Computed values

crystal  space group  theory  net moment per formula unit [μB]
C14 Laves phase Re2Sc  -  DFT (r2SCAN)  0.00
monoclinic FeCuLiF6  Pc  r2SCAN+U  4.00